Ni₅Pt₆Sb [#71]; r2SCAN meta-GGA; E_hull 41 meV per atom; cohesive energy of the solid 5.13 eV per atom; DOS at the Fermi level 0.80 per eV per atom; bare Sommerfeld coefficient 22.4 mJ/(mol K²); D_calc 15.79 g/cm^3; formation energy per atom including spin-orbit coupling -0.124 eV per atom
VNi [#221]; PBEsol+DMFT; electronic specific-heat coefficient γ 16.332 mJ/(mol K²)
Mg₂GaAl₂ [#65]; r2SCAN meta-GGA; E_hull 79 meV per atom; cohesive energy of the solid 2.70 eV per atom; DOS at the Fermi level 0.35 per eV per atom; bare Sommerfeld coefficient 4.15 mJ/(mol K²); D_calc 3.10 g/cm^3
Cs2Cu2Br5 [C2/m]; r2SCAN+rVV10; E_hull 14 meV per atom; cohesive energy of the solid 3.06 eV per atom; DOS at the Fermi level 0.13 per eV per atom; bare Sommerfeld coefficient 2.70 mJ/(mol K²); D_calc 4.64 g/cm^3
Ti₃FeN [#63]; PBEsol+DMFT; electronic specific-heat coefficient γ 10.330 mJ/(mol K²)
BaFeRhO₆ [#149]; r2SCAN+U; phonon entropy Sph(50 K) 18.0 J/(mol K); phonon entropy Sph(100 K) 53.1 J/(mol K); phonon entropy Sph(200 K) 123.3 J/(mol K); phonon entropy Sph(298 K) 184.5 J/(mol K); phonon entropy Sph(600 K) 319.5 J/(mol K); phonon entropy Sph(1000 K) 429.3 J/(mol K)
Na₂PbI₄ [#65]; r2SCAN+rVV10; constant-volume heat capacity (Cv, 50 K) 111.3 J/(mol K); constant-volume heat capacity (Cv, 100 K) 152.6 J/(mol K); constant-volume heat capacity (Cv, 200 K) 168.7 J/(mol K); constant-volume heat capacity (Cv, 298 K) 171.5 J/(mol K); constant-volume heat capacity (Cv, 600 K) 173.6 J/(mol K); constant-volume heat capacity (Cv, 1000 K) 174.3 J/(mol K)
La₄BiNTe [#63]; r2SCAN+rVV10; E_hull 85 meV per atom; cohesive energy of the solid 5.14 eV per atom; DOS at the Fermi level 0.60 per eV per atom; bare Sommerfeld coefficient 9.94 mJ/(mol K²); D_calc 7.31 g/cm^3; formation energy per atom including spin-orbit coupling -1.308 eV per atom
Zr₂ZnGa₂ [#43]; r2SCAN meta-GGA; E_hull 33 meV per atom; cohesive energy of the solid 4.30 eV per atom; DOS at the Fermi level 0.61 per eV per atom; bare Sommerfeld coefficient 7.25 mJ/(mol K²); D_calc 7.20 g/cm^3
BiMnSnO₆ [#7]; r2SCAN+U; E_hull 108 meV per atom; DOS at the Fermi level 0.012 per eV per atom; bare Sommerfeld coefficient 0.27 mJ/(mol K²); D_calc 7.30 g/cm^3; formation energy per atom including spin-orbit coupling -1.523 eV per atom
Zn2(TeO3)F2 [Pnma]; r2SCAN meta-GGA; constant-volume heat capacity (Cv, 50 K) 31.2 J/(mol K); constant-volume heat capacity (Cv, 100 K) 83.2 J/(mol K); constant-volume heat capacity (Cv, 200 K) 139.2 J/(mol K); constant-volume heat capacity (Cv, 298 K) 164.0 J/(mol K); constant-volume heat capacity (Cv, 600 K) 188.8 J/(mol K); constant-volume heat capacity (Cv, 1000 K) 195.2 J/(mol K)
CaPt₄Zn₄ [#137]; r2SCAN meta-GGA; E_hull 100 meV per atom; cohesive energy of the solid 4.04 eV per atom; DOS at the Fermi level 0.35 per eV per atom; bare Sommerfeld coefficient 7.38 mJ/(mol K²); D_calc 11.66 g/cm^3; formation energy per atom including spin-orbit coupling -0.602 eV per atom
NiIr₅ [#187]; PBEsol+DMFT; electronic specific-heat coefficient γ 17.322 mJ/(mol K²)
Rh₃NiGa₂ [#164]; PBEsol+DMFT; electronic specific-heat coefficient γ 25.650 mJ/(mol K²)
barium monosilicide (BaSi) [#63]; r2SCAN meta-GGA; E_hull 0.0 meV per atom; cohesive energy of the solid 3.88 eV per atom; DOS at the Fermi level 0.24 per eV per atom; bare Sommerfeld coefficient 1.12 mJ/(mol K²); D_calc 4.34 g/cm^3 [experimental value: density = 4.433 g/cm³ (X-ray)]
Mn₅SnO₈ [#119]; r2SCAN+U; E_hull 98 meV per atom; DOS at the Fermi level 0.29 per eV per atom; bare Sommerfeld coefficient 9.7 mJ/(mol K²); D_calc 5.21 g/cm^3; formation energy per atom including spin-orbit coupling -1.925 eV per atom
CoNi₂ [#71], (001) facet, 11.0 Å film; PBEsol+DMFT; electronic specific-heat coefficient γ 81.12 mJ/(mol K²)
CoFe₂Se₄ [#12], (010) facet, 5.2 Å film; PBEsol+DMFT; electronic specific-heat coefficient γ 60.802 mJ/(mol K²)
PtIn₂ with 1/7 of the Pt sublattice occupied by Au; r2SCAN meta-GGA; relative volume change upon formation from the pure elements -2.72 %; enthalpy of formation -0.569 eV/atom; energy relative to competing phases -0.0034 eV/atom
BaPbTe₂ [#166]; r2SCAN meta-GGA; min. optical phonon freq. at Γ (imag. as negative) 40.13 cm-1; mean coefficient of linear thermal expansion at T = 300 K 18.35 ppm/°C; Gruneisen gamma at 300 K 1.933; Cp(300 K) 101.80 J/(mol K); absolute entropy at 298.15 K 212.56 J/(mol K)
CoGaS [#31]; PBEsol+DMFT; electronic specific-heat coefficient γ 4.353 mJ/(mol K²)
barium triselenide (BaSe3) [#113]; r2SCAN+rVV10, harmonic; maximum phonon frequency (dispersion-corrected r2SCAN) 255 cm-1; lattice vibrational entropy (r2SCAN, T = 298 K) 172.0 J/(mol K); largest imaginary phonon frequency (r2SCAN, given as negative, 0 if none) 0 cm-1
NbCo₃, (0001)-oriented film, about 14 Å thick; PBEsol+DMFT; electronic specific-heat coefficient γ 24.704 mJ/(mol K²)
Y₂Cu₄GaSi₃ [#115]; r2SCAN meta-GGA; E_hull 21 meV per atom; cohesive energy of the solid 4.64 eV per atom; DOS at the Fermi level 0.29 per eV per atom; bare Sommerfeld coefficient 6.7 mJ/(mol K²); D_calc 6.16 g/cm^3
MgScCrS₄ [#74]; r2SCAN meta-GGA; constant-volume heat capacity (Cv, 50 K) 23.1 J/(mol K); constant-volume heat capacity (Cv, 100 K) 74.9 J/(mol K); constant-volume heat capacity (Cv, 200 K) 134.4 J/(mol K); constant-volume heat capacity (Cv, 298 K) 154.0 J/(mol K); constant-volume heat capacity (Cv, 600 K) 169.4 J/(mol K); constant-volume heat capacity (Cv, 1000 K) 172.9 J/(mol K)
La₃Rh₇Pd₂ [#166]; r2SCAN meta-GGA; E_hull 13 meV per atom; cohesive energy of the solid 5.44 eV per atom; DOS at the Fermi level 0.78 per eV per atom; bare Sommerfeld coefficient 22.1 mJ/(mol K²); D_calc 10.24 g/cm^3
Y₆NiSe₃S₂ [#12]; r2SCAN meta-GGA; E_hull 0.0 meV per atom; cohesive energy of the solid 5.44 eV per atom; DOS at the Fermi level 0.29 per eV per atom; bare Sommerfeld coefficient 8.3 mJ/(mol K²); D_calc 5.37 g/cm^3
dinickel silicide (Ni2Si) [#189]; r2SCAN, harmonic, at constant volume; r2SCAN harmonic phonon heat capacity at 298 K 66.0 J/(mol K) [experimental value: Ni2Si (Pnma): heat capacity = 72.57 J/(mol K) (298.15 K)]
Y2ZnO4 [C2/m]; r2SCAN meta-GGA; constant-volume heat capacity (Cv, 50 K) 23.8 J/(mol K); constant-volume heat capacity (Cv, 100 K) 63.0 J/(mol K); constant-volume heat capacity (Cv, 200 K) 115.5 J/(mol K); constant-volume heat capacity (Cv, 298 K) 140.7 J/(mol K); constant-volume heat capacity (Cv, 600 K) 164.5 J/(mol K); constant-volume heat capacity (Cv, 1000 K) 170.8 J/(mol K)
CdInAsS [#160]; r2SCAN+rVV10, harmonic, at constant volume; r2SCAN harmonic phonon heat capacity at 298 K 94.0 J/(mol K)
HfTaZn4 [F-43m]; r2SCAN meta-GGA; E_hull 30 meV per atom; cohesive energy of the solid 3.56 eV per atom; DOS at the Fermi level 0.52 per eV per atom; bare Sommerfeld coefficient 7.32 mJ/(mol K²); D_calc 11.22 g/cm^3; formation energy per atom including spin-orbit coupling -0.194 eV per atom
potassium hydroxide (KOH) [#14]; r2SCAN meta-GGA; constant-volume heat capacity (Cv, 50 K) 14.7 J/(mol K); constant-volume heat capacity (Cv, 100 K) 32.7 J/(mol K); constant-volume heat capacity (Cv, 200 K) 45.6 J/(mol K); constant-volume heat capacity (Cv, 298 K) 51.9 J/(mol K); constant-volume heat capacity (Cv, 600 K) 61.2 J/(mol K); constant-volume heat capacity (Cv, 1000 K) 65.7 J/(mol K) [experimental value: KOH (P21/m): heat capacity = 65.7 J/(mol K) (298 K)]